Simulation summary

[r2SCAN+U] Bi4FeAl7O18 (space group P2): ΔE to next VB (same spin) = 0.17 eV
[r²SCAN] Ti4Ta4Fe15Si9 (space group F-43m, cubic): highest magnetic moment on any atom = 1.37 μB, magnetisation μ_0M = 0.03 T, Fermi-level spin polarization magnitude = 7 %
[HSE] Cs5RbZnFeO5 (space group Cm, monoclinic): calculated direct gap E_g^dir = 2.64 eV
[r²SCAN] Y2Pt3GaGe4 (space group P-4m2, tetragonal): EFG tensor eigenvalue V_zz for Y = 5.01 ×10²¹ V/m², η_Q(Y) = 0.04, EFG tensor eigenvalue V_zz for Ga = -5.01 ×10²¹ V/m², η_Q(Ga) = 0.00, magnitude of the Ga quadrupole coupling constant = 20.7 MHz, highest ν_NQR(Ga) = 10.4 MHz
[r²SCAN] Ca2AgGe2 (space group C2/m, monoclinic): EFG tensor eigenvalue V_zz for Ag = 7.85 ×10²¹ V/m², η_Q(Ag) = 0.47
[an estimate of Ce³⁺'s light (r2SCAN+U ΔSCF and a learned potential's force constants)] Rb2GdScO4 (space group P-31m, trigonal): predicted Stokes shift ΔS of the Ce³⁺ activator = 0.28 eV, est. emission FWHM per band (Ce³⁺ doublet, 300 K) = 232 meV
[HSE] PtIr2(NH3)10Cl10 (space group C2/m, monoclinic): calculated band-gap energy = 1.88 eV
[r²SCAN] Pt8In2As (100) (space group P4/mmm, tetragonal), Pt5As termination above Pt3In2: WF = 5.34 eV
[r2SCAN with HSE06 band edges] Sr3B2S6 (space group C2/c, monoclinic), S_i center (remark: further charges may be stable): trap level E_t − E_v (0/2-) = 1.79 eV, trap depth E_c − E_t (0/2-) = 1.51 eV
[r²SCAN] GeS2 (space group I-42d, tetragonal) (remark: without LO-TO splitting): maximum zone-center phonon frequency (no LO-TO splitting) = 404 cm^-1
[r2SCAN+rVV10] Tl3U3NpS8 (space group R-3m, rhombohedral): V/N = 28.4 A^3/atom
[PET-OMat-S (machine-learned potential)] Pt6ZnSb (space group Fm-3m, cubic) (remark: without LO-TO splitting): maximum zone-center phonon frequency (no LO-TO splitting) = 182 cm^-1
[GGA-PBEsol] KNaTa2O6 (space group Fm-3m), -1.5% biaxial strain in the (001) plane: strain energy per atom = 9.944 meV atom⁻¹, mean in-plane stress (negative in compression) = -8.449 GPa
[r²SCAN] Sr2PaN3 (space group Fddd, orthorhombic): net spin moment = 0.00 μ_B/atom
[r²SCAN] K4P2O7 (space group P63/mmc, hexagonal) (remark: has imaginary modes): electronic part of the relative permittivity (ε_el) = 2.21, RI = 1.49, birefringence magnitude = 0.015, reflectivity below the band gap = 0.038, high-frequency polarizability α_∞ = 15.5 Å³ per formula unit, frequency of the highest polar LO mode = 1179 cm^-1 [lab value: K4P2O7 (phase not stated): refractive index = 1.495 (at 589 nm, in the basal plane)]
[r2SCAN+rVV10] CsYCdTe3 (space group Cmcm), at 300 K: percentage ratio of third-order to harmonic forces under classical thermal sampling = 22, four-phonon scattering as a percentage of all scattering of heat-carrying phonons = 13, 100 × κ_C/(κ_P + κ_C) = 7